compound, symmetry, system, functional, remark, result
La3Si2O7Cl3, #4, -, r²SCAN, signs depend on the cell's orientation, d14 2.4 pC/N; d16 -5.0 pC/N; d21 -0.9 pC/N; d22 -3.1 pC/N; d23 -1.4 pC/N; d25 2.2 pC/N
AlGe2Si2As, Pmn21, -, Slack's formula on r2SCAN+rVV10's elastic constants, -, lattice thermal conductivity estimated with the Slack equation at room temperature 8.6 W/(m·K)
Cd6S2Te3Se, #8, -, PET-MAD-S 1.6 (machine-learned potential), -, mean atomic volume 30.7 Å³ per atom
LaAuIn3, I4mm, -, r²SCAN, -, shear elastic modulus 29.1 GPa; elastic modulus 76.9 GPa; negative ratio of transverse to axial strain 0.32; mass per unit volume 8.87 g/cm³; bulk modulus under hydrostatic loading 71.6 GPa; universal anisotropy index A^U 0.21
In4Rh2Hf5, #55, (210)-oriented surface, r²SCAN, -, surface energy per unit area 1.64 J/m^2
copper metavanadate, #2, "-2.4% equibiaxial strain in (001), other strain components zero", rMS-RPBEl, -, net magnetic moment μ 0.11 μ_B/atom
C8H10O2, #14, -, r2SCAN+rVV10, -, average Bader volume per C atom 9.1 Å^3; average Bader volume per H atom 5.8 Å^3; average Bader volume per O atom 16.6 Å^3
AlInMnS4, #74, -, r²SCAN, -, m_e* (DOS) 0.34 m0; electron effective density of states (Nc) at room temperature 5e+18 per cm³; spacing of the two lowest conduction bands in the spin channel of the CBM 0.23 eV; hole effective mass 0.97 m0; hole DOS effective mass 2.2 m0; valence-band effective DOS at room temperature 8.3e+19 per cm³
lanthanum cobaltite, #2, -, r2SCAN+U, -, ΔE_hull 0.0 meV per atom
Li2B6O9F2, #9, -, r²SCAN, -, C46 -0.5 GPa
Zn7Sr2F18, #2, -, r²SCAN, -, V_zz at the Sr nucleus 2.58 ×10²¹ V/m²; η_Q(Sr) 0.48; size of the Sr NMR quadrupolar coupling C_Q 19.0 MHz; Sr NQR frequency ν_NQR (highest line) 3.11 MHz
PtPd2MgO6, #65, -, r2SCAN + SOC, "The undoped crystal's own electrons and holes change the coefficient by 10 μV/K or more up to 10²⁰ per cm³ at 300 K, up to 10²⁰ at 600 K and up to 10²¹ at 900 K, and the second set's often at heavier doping and lower temperature too. Those values hang on the gap, and on giving electrons and holes the same relaxation time. r2SCAN usually makes a gap too narrow. HSE06 gives these bands a gap of 0.32 eV", Seebeck coefficient S of the undoped material at room temperature 104 μV K⁻¹; Seebeck coefficient S of the undoped material at 600 K 98 μV K⁻¹; Seebeck coefficient S of the undoped material at 900 K 82 μV K⁻¹